{"compound": "orthorhombic InPb2Se5Y", "space_group": "Cmc2_1, no. 36", "method": "MACE-MPA-0 (machine-learned potential)", "conventional cell volume (Z = 4) [Å³]": 1072}
{"compound": "YTaN2", "space_group": "P63/mmc", "method": "DFT (r2SCAN)", "conventional cell volume [Å³]": 96.68, "number of atoms in the cell": 8}
{"compound": "FeSi2", "space_group": "Cmce", "method": "PET-MAD-S 1.6 (machine-learned potential)", "conventional cell volume (48 atoms) [Å³]": 582.3}
{"compound": "MnNi6Ge", "space_group": "Fm-3m", "method": "DFT (r2SCAN)", "conventional cell volume [Å³]": 355.8, "number of atoms in the cell": 32}